With r2SCAN, we obtain for Ca3Al2 (#136) a volume of the conventional unit cell (20 atoms) of 577.6 Å³ and a volume per atom of 28.88 Å³. With PBEsol, we obtain for RbO2Cl (#63) a volume of the conventional unit cell (Z = 4) of 319.2 Å³. With r2SCAN0, we obtain for Be2(BO3)(OH) (#61) a volume of the conventional unit cell of 515.8 Å³, a number of atoms in the cell of 64 and a volume per atom of 8.060 Å³. With Stillinger-Weber (force field), we obtain for CdHgZn2S4 (#156) a volume of the conventional unit cell of 177.9 Å³ and a number of atoms in the cell of 8. Calculations on Na2ZnGeTe4 (#82) with HSE06 yield a volume of the conventional unit cell (16 atoms) of 545.4 Å³. Calculations on LaCeO2 (#187) with r2SCAN yield a volume of the conventional unit cell of 78.96 Å³ and a number of atoms in the cell of 4. With MACE-MPA-0 (machine-learned potential), we obtain for high quartz (silicon dioxide) a volume of the conventional unit cell (9 atoms) of 125.9 Å³. Calculations on Si2CO6 (C2) with SevenNet-l3i5 (machine-learned potential) yield a volume of the conventional unit cell (18 atoms) of 193.8 Å³ and a volume per atom of 10.77 Å³. With PBEsol, we obtain for CdZn5Se6 (#156) a volume of the conventional unit cell of 279.2 Å³ and a number of atoms in the cell of 12. With r2SCAN, we obtain for SrLa3SbSe4 (#123) a volume of the conventional unit cell (Z = 1) of 289.1 Å³. With r2SCAN+D3(BJ), we obtain for 1T-niobium(IV) selenide (#164) a volume of the conventional unit cell of 65.59 Å³ and a number of atoms in the cell of 3. Calculations on NaLi2LaP2 (#164) with PET-OMat-S (machine-learned potential) yield a volume of the conventional unit cell (6 atoms) of 115.3 Å³.